Calculated properties

- Pb₃P₂O₈ (C2, #5): PBE conventional cell volume (Z = 2) 397.3 Å³
- face-centered cubic Al: PET-OMat-S (machine-learned potential) volume of the conventional unit cell 65.71 Å³, number of atoms in the cell 4
- NbMo₅ (Cmmm, #65): r2SCAN+SOC unit cell volume (12 atoms) 191.8 Å³, volume per atom 15.98 Å³
- Al₅N₃As₂ (C2, #5): PET-OMat-S+D3(BJ) (machine-learned potential) unit cell volume (Z = 2) 284.4 Å³
- W2Ni (Cmmm): MACE-MPA-0 (machine-learned potential) cell volume (Z = 4) 171.2 Å³, volume per atom 14.26 Å³
- Ba3Sn4Bi4 (Immm): r2SCAN+rVV10 unit cell volume (22 atoms) 798.4 Å³
- FeCo₆Ga (P6̄m2, #187): r2SCAN unit cell volume 89.60 Å³, number of atoms in the cell 8
- Mg₂Ag₆B (Fm3̄m, #225): PBEsol volume of the unit cell 588.3 Å³, number of formula units Z 4, volume per atom 16.34 Å³
- TlBa₂IrTa₂O₉ (P3̄m1, #164): r2SCAN unit cell volume 199.9 Å³, number of formula units Z 1
- NaKAuP (Ama2, #40): PBEsol volume of the conventional unit cell (16 atoms) 393.4 Å³
- Au₄In₄TeSe₇ (Pm, #6): SevenNet-l3i5 (machine-learned potential) unit-cell volume 510.6 Å³, number of formula units Z 1, volume per atom 31.91 Å³
- Ca₂Ni₃GaAs₄ (P4̄m2, #115): r2SCAN cell volume V (10 atoms) 170.8 Å³, volume per atom 17.08 Å³